Within r2SCAN+rVV10, Ni3Sn4(20-1) (C2/m) covered by NbSb2(001) (C2/m) is found to have a work of separation of 2.41 J/m², a shortest distance across of 2.48 Å and a contact potential of -0.66 eV. Within r2SCAN+rVV10, R-3m Ba2PCl(10-14) on Pm-3m Mg3NF3(100) is found to have a work of separation of 0.59 J/m², a shortest distance across of 2.67 Å and an interface dipole of 0.19 eV. LiPb(01-12) (R-3m) covered by TaSe3(001) (P2_1/m) was studied in r2SCAN+rVV10, where its work of separation equals 0.85 J/m², its shortest distance across equals 2.66 Å and its contact potential equals 1.86 eV. P42/mnm SnO2(110) on R3m RbIO3(11-20) was studied in r2SCAN+rVV10, where its work of separation equals 0.80 J/m², its shortest distance across equals 2.07 Å and its interface dipole equals 1.05 eV. Within r2SCAN+rVV10, P63/mmc Ta2GaC(0001) on Cmcm ScSi(111) is found to have a work of separation of 3.96 J/m², a shortest distance across of 2.57 Å and a contact potential of 1.03 eV. Within r2SCAN+rVV10, P4/nmm HfSiS(001) on P42/mnm MoO2(100), fit 3 is found to have a work of separation of 0.316 J/m², a shortest distance across of 3.02 Å and a contact potential of -1.45 eV. Within r2SCAN+rVV10, LaPt2(100) (Fd-3m) covered by Pt(100) (Fm-3m), lattice match 2 is found to have a work of separation of 4.05 J/m², a shortest distance across of 2.78 Å and a contact potential of 1.87 eV. In(101) on KBr(001) (rock salt structure) was studied in r2SCAN+rVV10 (remark: this method failed a lab check: a work of adhesion's change between two substrates), where its work of separation equals 0.28 J/m², its work of adhesion (at most twice the metal's surface energy) equals 0.28 J/m² and its contact angle equals 118 degrees. Within r2SCAN+rVV10, HgIn(01-12) (R-3m) covered by Pt(111) (Fm-3m) is found to have a work of separation of 2.96 J/m², a shortest distance across of 2.66 Å and a contact potential of 1.80 eV. ZrB12(110) (Fm-3m) covered by Pt(111) (Fm-3m) was studied in r2SCAN+rVV10, where its work of separation equals 5.00 J/m², its shortest distance across equals 2.01 Å and its contact potential equals 1.09 eV. Ni(001) in contact with La2SiO5(−101) was studied in r2SCAN+rVV10 (remark: this method failed a lab check: a work of adhesion's change between two substrates), where its work of separation equals 1.45 J/m², its work of adhesion (at most twice the metal's surface energy) equals 1.45 J/m² and its contact angle equals 120 degrees. Pmmn Ag3Sn(100) on Fm-3m SrO(100) was studied in r2SCAN+rVV10 (remark: this method failed a lab check: work of separation), where its work of separation equals 0.701 J/m². CdSe(111)A (F-43m) covered by WSe2(0001) (P6_3/mmc) was studied in r2SCAN+rVV10, where its work of separation equals 0.334 J/m², its shortest distance across equals 3.25 Å and its interface dipole equals -0.244 eV. Within r2SCAN+rVV10, Cu3Au(111) in contact with CaTiO3(100) (remark: this method failed a lab check: a work of adhesion's change between two substrates) is found to have a work of separation of 0.87 J/m², a work of adhesion (at most twice the metal's surface energy) of 0.87 J/m² and a contact angle of 118 degrees. Bi(0001) in contact with ZnO(10−10) was studied in r2SCAN+rVV10 (remark: this method failed a lab check: a work of adhesion's change between two substrates), where its work of separation equals 0.570 J/m² and its work of adhesion (at most twice the metal's surface energy) equals 0.573 J/m². Within r2SCAN+rVV10, MgF2(100) (P4_2/mnm) covered by PbSe(100) (Fm-3m) is found to have a work of separation of 0.25 J/m², a shortest distance across of 3.05 Å and an interface dipole of -0.35 eV. Within r2SCAN+rVV10, RuAl(110) in contact with W-ended W2B(001) is found to have a work of separation of 5.35 J/m², a work of adhesion (at most twice the metal's surface energy) of 5.35 J/m², a contact angle of 11 degrees and a spacing of 2.29 Å. Within r2SCAN+rVV10, Mg3Nb6O11(10-10) (P-3m1) covered by Ta2Ni(101) (I4/mcm) (remark: this method failed a lab check: work of separation) is found to have a work of separation of 3.19 J/m². Si2N2O(110) (Cmc2_1) covered by Ag2GeO3(010) (P2_12_12_1) was studied in r2SCAN+rVV10, where its work of separation equals 3.01 J/m², its shortest distance across equals 1.63 Å and its interface dipole equals -0.45 eV. Within r2SCAN+rVV10, CaGa4O7(100) (C2/c) covered by CaAl4O7(100) (C2/c) is found to have a work of separation of 2.53 J/m², a shortest distance across of 1.76 Å and an interface dipole of -0.10 eV. Within r2SCAN+rVV10, P-3m1 Nd2O2S(01-11) on F-43m GaAs(110), fit 3 is found to have a work of separation of 0.491 J/m², a shortest distance across of 1.95 Å and an interface dipole of -0.835 eV. R-3m Ba3V2O8(01-12) on Pnma SrHfO3(001) was studied in r2SCAN+rVV10, where its work of separation equals 1.41 J/m², its shortest distance across equals 1.77 Å and its interface dipole equals -0.989 eV. BaTiF6(11-20) (R-3m) covered by SrSn2As2(0001) (R-3m) was studied in r2SCAN+rVV10 (remark: this method failed a lab check: work of separation), where its work of separation equals 0.200 J/m². Within r2SCAN+rVV10, HfO2(111) (Fm-3m) covered by NdHg(111) (Pm-3m) (remark: this method failed a lab check: work of separation) is found to have a work of separation of 0.999 J/m².